r²SCAN predicts that RhPd3Si8 [No. 221] has a M_tot of 0.00 μB per formula unit.
r²SCAN predicts that Ni6GaSi [No. 225] has a net moment per formula unit of 1.26 μB.
r²SCAN predicts that K3LuSi2O7 [No. 194] has a magnetic moment per formula unit of 0.00 μB.
r²SCAN gives AcIr6Si4 [No. 187] a magnetic moment of 0.00 μB per formula unit.
r²SCAN+U gives BeW2F8 [C2] a magnetic moment per formula unit of 0.00 μB.
r²SCAN predicts that NaLi3SiO4 [No. 88] has a net moment of 0.00 μB/formula unit.
PBEsol gives RhCoCuAl [No. 216] (remark: another spin order may be lower) a net moment of 1.03 μB/formula unit.
r²SCAN gives osmium monoboride (OsB) [No. 187] a net magnetic moment of 0.00 μB per formula unit.
HSE06 gives CaCe3Se4 [No. 65] (remark: another spin order may be lower) a M_tot of 3.15 μB per formula unit.
r²SCAN gives TaNb2Sn [No. 123] a total magnetic moment per formula unit of 0.00 μB.
HSE06 predicts that Rh3Ni5 [No. 119] has a magnetic moment per formula unit of 8.10 μB.
r²SCAN predicts that Sr3Cr2InO8 [No. 25] has a total spin moment per formula unit of 0.00 μB.
PBEsol gives MgPdPtPb [No. 63] a magnetic moment per formula unit of 0.00 μB.
PBE gives Cr2MnP3 [No. 6] (remark: another spin order may be lower) a net moment per formula unit of 3.08 μB.
r²SCANh gives vanadium(II) sulfide (VS) [No. 11] a M_tot of 0.00 μB per formula unit.
r²SCAN+U gives YCrF6 [No. 148] a total spin moment of 0.00 μB per formula unit.
r²SCAN gives FeBe3 [No. 156] a M_tot of 0.00 μB per formula unit.
PBEsol gives L21 TiCo2Sn a net moment per formula unit of 1.92 μB.
r²SCANh gives Cu16InAl15Se16S16 [No. 5] a total spin moment per formula unit of 0.00 μB.
r²SCAN+rVV10 predicts that Mn2Cu5GeAs2 [No. 139] has a net magnetic moment of 0.00 μB per formula unit.
HSE06 gives Sc2Mn3Cd4 [No. 69] (remark: another spin order may be lower) a net moment per formula unit of 12.09 μB.
r²SCAN predicts that Ti4SiB7 [No. 164] has a magnetic moment per formula unit of 0.00 μB.
r²SCAN predicts that MnP2FeO6 [No. 146] (remark: another spin order may be lower) has a magnetic moment of 1.00 μB per formula unit.
r²SCAN+rVV10 gives CoPbH3 [Cmcm] (remark: doubtful; another spin order may be lower) a total spin moment of 0.81 μB per formula unit.